Computed values

Formula	Symmetry	Theory	Result
Ca₂AlNbO₆	P4/mmm	GGA-PBEsol	unit cell volume (10 atoms) 114.9 Å³
Li₃MgUO₄N	Cm	r2SCAN meta-GGA	unit cell volume 205.8 Å³; number of formula units Z 2
Sc₅AsSe₄	Immm	HSE06 hybrid DFT	unit cell volume 403.2 Å³; number of atoms in the cell 20
wurtzite HgS	-	SCAN	unit cell volume 103.0 Å³; number of formula units Z 2; volume per atom 25.74 Å³
HfPtS4	C2/m	BEEF-vdW	unit cell volume 273.9 Å³; number of formula units Z 2; volume per atom 22.83 Å³
Hf₂Zr₂In	Cmmm	r2SCAN meta-GGA	unit cell volume 443.4 Å³; number of formula units Z 4; volume per atom 22.17 Å³
ErAgIn	P-62m	MACE-MPA-0 (machine-learned potential)	unit cell volume (9 atoms) 213.1 Å³; volume per atom 23.68 Å³
GaZrS₃Br	R-3	r²SCAN+rVV10	unit cell volume (hexagonal axes, Z = 6) 958.3 Å³